Simulation summary

1. Mg-Ti-Ir-Al compound MgTiIrAl [F-43m, #216], germanium substitutional on aluminum, in the growth that favours it most: r2SCAN with HSE06 band edges energy of formation for net charge +1 with the electron chemical potential at the VBM 0.38 eV, energy of formation for net charge 0 with the electron chemical potential at the VBM 1.99 eV
2. Fm-3m BaO(100) on Pm-3m CsAu(100): r2SCAN+rVV10 with HSE06 band edges valence band discontinuity ΔE_v (positive if higher in BaO) 0.19 eV, conduction band discontinuity ΔE_c (positive if higher in BaO) 2.35 eV
3. K2CrCl4 (potassium chromium chloride) [I4/mmm, #139]: hybrid DFT (HSE06) calculated direct band gap 1.85 eV
4. Dy2O3 (dysprosium oxide) [P-3m1, #164], calcium substitutional on dysprosium, in the growth that favours it most: r2SCAN with HSE06 band edges energy of formation for net charge +1 with the electron chemical potential at the VBM 1.14 eV, energy of formation for net charge 0 with the electron chemical potential at the VBM 1.55 eV, energy of formation for net charge -1 with the electron chemical potential at the VBM 2.30 eV
5. V-Mn-Co compound VMn2Co5 [I4/mmm, #139]: DFT (r2SCAN) Drude plasma energy ħΩ_p 2.83 eV, Fermi-surface rms average of v_F 2.44 ×10⁵ m/s, ρλ 15.9 ×10⁻¹⁶ Ω m², plasma frequency along the direction where it is lowest 2.79 eV, largest principal value of ω_p 2.92 eV, ρ × λ (best axis) 15.6 ×10⁻¹⁶ Ω m²
6. 1T-TiSe2 [P-3m1, #164]: r2SCAN+D4 D_calc 5.10 g/cm^3, energy relative to competing phases -42 meV atom⁻¹, DOS(E_F) 0.16 per eV per atom [observed: density 5.26 g/cm³ (hexagonal)]
7. Cs3AsO3 [P2_13, #198]: r2SCAN+rVV10 hull distance 0.0 meV atom⁻¹, atomization energy per atom 3.74 eV per atom, D_calc 4.90 g/cm^3
8. In2SnO5 (indium tin oxide) [Cmcm, #63], aluminum substitutional on tin: r2SCAN with HSE06 band edges (remark: further charges may be stable) ZPL (e⁻ capture at q = 0) 1.51 eV, Franck–Condon shift for electron capture at charge 0 0.98 eV, average phonon energy ⟨ħω⟩ for electron trapping at a defect of charge 0 60 meV, lower bound on the HR factor for electron capture at charge 0 16.5, classical barrier height E_b for radiationless electron capture at defect charge 0 0.07 eV
9. La-Ir-Pd compound La2IrPd [Amm2, #38]: DFT (r2SCAN) C44 16.8 GPa, C55 38.0 GPa, C66 25.0 GPa
10. HoPrH2Br4 [P-6m2, #187]: hybrid DFT (HSE06) (remark: 4f levels left out) calculated direct band gap 4.42 eV
11. LaSF [P4/nmm, #129], hole carriers: r2SCAN with spin–orbit coupling peak relaxation-time-normalized power factor at room temperature with S at least 100 μV K⁻¹ in absolute value 10 ×10¹⁰ W/(m K² s)
12. L12 Ir3Zr [Pm-3m, #221], neutral vacancy on the iridium sublattice, Ir-rich: DFT (r2SCAN) formation energy of the unrelaxed defect 3.03 eV, variation of the total magnetic moment 0.0 μB
13. InSn2Se4 (indium tin selenide) [I-42d, #122]: r2SCAN+rVV10 (ρλ)_max (worst transport axis) 50.4 ×10⁻¹⁶ Ω m²
14. Gd5As2O10F [P1, #1]: hybrid DFT (HSE06) calculated E_g 5.00 eV
15. Au-Ag-Sn compound Au2AgSn [P4/mmm, #123]: DFT (LDA) cell volume per atom 18.2 A^3/atom
16. Ta5W4Al [P4/mmm]: DFT (r2SCAN) C11 351 GPa, C12 185 GPa, C13 163 GPa, C33 371 GPa, C44 75.6 GPa, C66 84.4 GPa
17. Li2SrThSe4 (lithium strontium thorium selenide) [P2/m, #10]: r2SCAN+rVV10 electric field gradient V_zz at Sr 2.32 ×10²¹ V/m², asymmetry parameter of the electric field gradient at Sr 0.35, absolute value of the nuclear quadrupole coupling constant of strontium 17.1 MHz, highest NQR transition frequency for Sr 2.82 MHz, electric field gradient V_zz at Th -15.3 ×10²¹ V/m², asymmetry parameter of the electric field gradient at Th 0.73
18. La3PdAl3Ge2 [P-62m]: DFT (r2SCAN) absolute value of the nuclear quadrupole coupling constant of palladium 6.88 MHz, highest NQR transition frequency for Pd 2.06 MHz, electric field gradient V_zz at Al -1.86 ×10²¹ V/m², asymmetry parameter of the electric field gradient at Al 0.29, absolute value of the nuclear quadrupole coupling constant of aluminum 6.60 MHz, highest NQR transition frequency for Al 1.95 MHz
19. BiRhS (bismuth rhodium sulfide) [P2_13, #198]: DFT (r2SCAN) powder SHG coefficient 162 pm/V, d_max for E(2ω) ∥ E(ω) 222 pm/V, n 4.953, Miller's delta 0.012 pm/V
20. SrCa5O6 (strontium calcium oxide) [C2/m, #12], (131)-oriented surface: DFT (r2SCAN) surface IP 4.10 eV
21. Nb-Ag compound Nb3Ag2 [I4/mmm, #139]: hybrid DFT (HSE06) formation enthalpy 0.12 eV per atom
22. NbCoRuAl [F-43m]: DFT (r2SCAN) interband part of Im ε(ω) at a photon energy of 0.5 eV 32, interband part of Im ε(ω) at a photon energy of 0.75 eV 25, interband part of Im ε(ω) at a photon energy of 1 eV 15, interband part of Im ε(ω) at a photon energy of 1.25 eV 15, interband part of Im ε(ω) at a photon energy of 1.5 eV 21, interband part of Im ε(ω) at a photon energy of 2 eV 15
23. Y-Ni-Al compound Y3NiAl5 [P-62m, #189]: DFT (r2SCAN) reflectivity (450 nm) 48 %, reflectivity (550 nm) 52 %, reflectivity (633 nm) 56 %, reflectivity (650 nm) 56 %
24. V-Cr-Ni compound V2CrNi [P4/mmm, #123]: DFT (r2SCAN) free-carrier plasma energy without interband screening 3.89 eV, lowest principal unscreened plasma frequency 3.42 eV, lowest plasmon excitation energy 15.93 eV, solar-weighted absorptance of an optically thick sample 41 %, daylight transmittance of a 10 nm film 17 %, width of the hyperbolic region 0.00 eV
25. Sc-Mg-Sn compound ScMg2Sn [P4/mmm, #123]: DFT (r2SCAN) 3d-projected electron count per Sc site in the occupied bands 2.2, occupied Sc 3d band center relative to the Fermi level -1.60 eV, 5s-projected electron count per Sn site in the occupied bands 1.6, occupied Sn 5s band center relative to the Fermi level -7.89 eV, 5p-projected electron count per Sn site in the occupied bands 3.9, occupied Sn 5p band center relative to the Fermi level -2.84 eV
26. MgCuF4 (magnesium copper fluoride) [P2_1/c, #14]: DFT (r2SCAN) formation enthalpy -2.82 eV per atom
27. K3PdHS2O6Cl2 [Cmc21]: DFT (r2SCAN) ΔE(VB1–VB2) 0.05 eV
28. BaSb2F12 [P-1, #2]: r2SCAN+rVV10 average partial charge on barium by Bader partitioning 1.79 e, average partial charge on antimony by Bader partitioning 3.39 e, average partial charge on fluorine by Bader partitioning -0.72 e
29. ZrNiAuAl [P63mc]: DFT (r2SCAN) J_s 0.039 T, spin polarization ratio at the Fermi level 40 %
30. Zr2Sb2S7 [Imm2, #44]: r2SCAN+rVV10 hull distance 88 meV atom⁻¹, atomization energy per atom 4.59 eV per atom, D_calc 3.83 g/cm^3, formation enthalpy with spin-orbit coupling -1.033 eV per atom
31. Rb2Hf3OF12 [R-3m]: DFT (r2SCAN) c_V(298 K) 0.397 J g⁻¹ K⁻¹
32. Rh2YB2C [I4/mmm, #139]: DFT (r2SCAN) real part of the dielectric function at 633 nm 2.8, imaginary part of the relative permittivity at 633 nm 18